{"compound": "CsCl-type CsI", "space_group": "Pm-3m", "system": "at the r2SCAN+rVV10 geometry", "method": "HISS", "calculated lowest direct bandgap [eV]": 5.44, "measured": "band gap = 6.2 eV"}
{"compound": "GdNiBi", "space_group": "F-43m", "method": "DFT-r2SCAN", "shear modulus [GPa]": 51.8, "Young's modulus (Y) [GPa]": 129, "Poisson's coefficient ν": 0.25, "mass density [g/cm3]": 10.3, "hydrostatic bulk modulus [GPa]": 85.4, "universal anisotropy index A^U": 0.36}
{"compound": "rhombohedral NiS(10-11) contact on cubic Li2Se(111)", "method": "r2SCAN+rVV10 with HSE06 band edges", "remark": "this method failed a lab check: a barrier's change between two metals on one substrate", "n-SBH [eV]": 2.74, "p-SBH [eV]": 0.934}
{"compound": "Hg3Se2Cl2", "space_group": "I213", "method": "DFT-r2SCAN", "remark": "signs depend on the cell's orientation", "SHG tensor component d14 [pm/V]": -0.77}
{"compound": "AgPd2Zn", "space_group": "Fm-3m", "method": "SCAN", "DOS near EF (about ±0.2 eV) [states/eV per atom]": 0.196}
{"compound": "Co3Ni", "space_group": "Pmmn", "method": "TASK", "DOS near EF (about ±0.2 eV) [states/eV per atom]": 0.573, "spin polarisation of the electronic states near the Fermi level [%]": -63.64, "maximum site-projected spin moment [μB]": 1.856}
{"compound": "Ba3Ca3As4P2", "space_group": "P-62m", "method": "r2SCAN+rVV10", "one-dimensional rms displacement of Ba atoms at 0 K [Å]": 0.039, "one-dimensional rms displacement of Ca atoms at 0 K [Å]": 0.055, "one-dimensional rms displacement of As atoms at 0 K [Å]": 0.047, "one-dimensional rms displacement of P atoms at 0 K [Å]": 0.056}
{"compound": "ScAlN2", "space_group": "Pmc21", "system": "nitrogen diffusing interstitially, path: the easiest", "method": "HSE06 on a learned potential's paths", "Em [eV]": 1.36}
{"compound": "K2SnHfSe4", "space_group": "P-1", "method": "DFT-PBEsol", "energy per atom referenced to the P2/m-ordered phase with 46% unlike pairs [meV atom⁻¹]": 133.9}
{"compound": "Li2AgSiF8", "space_group": "Cmmm", "method": "DFT-r2SCAN", "electron effective mass along b [mₑ]": 8.7, "me* along c [mₑ]": 18}
{"compound": "Y2WO3(SeO3)3", "space_group": "P-1", "method": "r2SCAN shifted to the HSE06 gap", "direct absorption onset at α = 1 μm⁻¹ [eV]": 4.82, "calculated absorption onset relative to the band gap [eV]": 0.06, "direct absorption onset at α = 10 μm⁻¹ [eV]": 5.02, "α_direct at λ = 589 nm [per μm]": 0.00, "photovoltaic efficiency limit of a 0.5 μm film from direct optical transitions [%]": 0.0}
{"compound": "VCo6Ge", "space_group": "P4/mmm", "system": "under biaxial strain of -1.5% in the (001) plane, other dimensions fixed", "method": "DFT (LDA)", "DOS near EF (about ±0.2 eV) [states/eV per atom]": 1.418, "spin polarisation of the electronic states near the Fermi level [%]": -6.45, "maximum site-projected spin moment [μB]": 1.037}
{"compound": "marcasite-type OsAs2", "method": "DFT-r2SCAN", "formation energy [eV per atom]": -0.28}
{"compound": "Sc6Rh5Zn", "space_group": "Immm", "method": "DFT-r2SCAN", "electronic DOS at the Fermi energy [per eV per atom]": 0.49}
{"compound": "tetradymite-type Sb2Te2Se", "space_group": "R-3m", "system": "(0001) surface plane", "method": "the study of adsorption in HSE06+D4 (starting from r2SCAN+rVV10's structures)", "CO adsorption energy (HSE06+D4) [eV]": -0.11}
{"compound": "LiNi3AlO5", "space_group": "Cm", "method": "r2SCAN+U", "calculated band-gap energy [eV]": 3.70}
{"compound": "Li16Mn7VTe8O48", "space_group": "R3", "method": "r2SCAN+U", "shear modulus [GPa]": 114, "Young's modulus (Y) [GPa]": 276}
{"compound": "In3GaN4", "space_group": "P-43m", "method": "DFT-PBEsol", "lowest q = 0 optical phonon frequency ν_opt (minus sign if imaginary) [1/cm]": 117.2}
{"compound": "HgBeS2", "space_group": "I-42d", "method": "PBEsol, with HSE06's band energies", "acoustic scattering fraction of the p-type resistivity ρac/ρ (nearest 5%) [%]": 10, "hole momentum relaxation time [fs]": 13, "mobility of holes in the c direction for tetragonal, trigonal or hexagonal symmetry [cm² V⁻¹ s⁻¹]": 24, "hole mobility μh along the most favorable axis, calculated with full matrix elements [cm² V⁻¹ s⁻¹]": 24, "thermopower magnitude at a hole density of 10¹⁸ cm⁻³ from the same model [uV/K]": 500, "m*_DOS,h (HSE06 bands) [mₑ]": 1.00}
{"compound": "Cs2H2Te", "space_group": "C2/c", "method": "r2SCAN+rVV10", "calculated minimum direct energy gap [eV]": 3.220}
{"compound": "GdYP2", "space_group": "R-3m", "system": "+1.2% isotropic strain within the (0001) plane", "method": "DFT-PBEsol", "V/N [Å3/atom]": 22.6}
{"compound": "Mg2NiIrO6", "space_group": "R3", "method": "r2SCAN+U", "shear modulus [GPa]": 83, "Young's modulus (Y) [GPa]": 213}
{"compound": "CaPtZnSi2", "space_group": "I-4m2", "method": "DFT-r2SCAN", "400–700 nm absorption cross section per volume of a sphere in water in the small-particle limit [μm²/μm³]": 14, "700–1350 nm absorption cross section per volume of a sphere in water in the small-particle limit [μm²/μm³]": 9.4}
{"compound": "TiPtSe4", "system": "sheet", "method": "DFT-PBEsol", "VBM depth below vacuum [eV]": 5.24}